{"formula": "LiZrIrPb", "sg": "F-43m", "xc": "DFT-HSE06", "volume of the unit cell [Å³]": 276.5, "number of atoms in the cell": 16, "volume per atom [Å³]": 17.28}
{"formula": "L21 InMnNi2", "xc": "DFT-r2SCAN", "volume of the unit cell [Å³]": 219.0, "number of formula units Z": 4}
{"formula": "Ga2InN4Sc", "sg": "Cm, #8", "xc": "HSE12s", "volume of the unit cell [Å³]": 169.6, "number of atoms in the cell": 16}
{"formula": "NTiW", "sg": "P3m1, #156", "xc": "MACE-MPA-0 (machine-learned potential)", "volume of the unit cell [Å³]": 35.99, "number of atoms in the cell": 3}
{"formula": "L11 CuPt", "sg": "R-3m, #166", "xc": "DFT-PBEsol", "volume of the unit cell (hexagonal axes) [Å³]": 80.83, "number of formula units Z": 3, "volume per atom [Å³]": 13.47}
{"formula": "Al2N4NbO2Ta", "sg": "P1, #1", "xc": "DFT-PBE", "volume of the unit cell [Å³]": 165.6, "number of formula units Z": 1}
{"formula": "AlInO3", "sg": "R3m, #160", "xc": "AM05", "volume of the unit cell (hexagonal axes, 15 atoms) [Å³]": 166.5}
{"formula": "CaMgAu2Ga", "sg": "F222", "xc": "DFT-r2SCAN", "volume of the unit cell [Å³]": 421.6, "number of atoms in the cell": 20, "volume per atom [Å³]": 21.08}
{"formula": "Ag2Al9Cu", "sg": "P-3m1, #164", "xc": "EAM (force field)", "volume of the unit cell [Å³]": 195.8, "number of formula units Z": 1}
{"formula": "O3SiZn", "sg": "Ibam, #72", "xc": "SevenNet-0 (machine-learned potential)", "volume of the unit cell (40 atoms) [Å³]": 577.7}
{"formula": "AcAlSi2", "sg": "P-3m1", "xc": "DFT-r2SCAN", "volume of the unit cell [Å³]": 186.2, "number of atoms in the cell": 8, "volume per atom [Å³]": 23.27}
{"formula": "CuNi2Pt3", "sg": "P4/mmm, #123", "xc": "PET-OMat-S (machine-learned potential)", "volume of the unit cell (6 atoms) [Å³]": 80.94}
{"formula": "C20H24As2Cl2O4S4", "sg": "P-1, #2", "xc": "r2SCAN+rVV10", "volume of the unit cell (56 atoms) [Å³]": 614.9}
{"formula": "AsBaHf7O16", "sg": "P1, #1", "xc": "r2SCAN0", "volume of the unit cell [Å³]": 319.0, "number of atoms in the cell": 25}
{"formula": "CoCuLa2O6", "sg": "R-3, #148", "xc": "DFT-PBEsol", "volume of the unit cell (hexagonal axes, 30 atoms) [Å³]": 335.7, "volume per atom [Å³]": 11.19}
{"formula": "Mo7Ta", "sg": "Cmmm, #65", "xc": "PET-OMAD-S (machine-learned potential)", "volume of the unit cell (Z = 2) [Å³]": 249.2}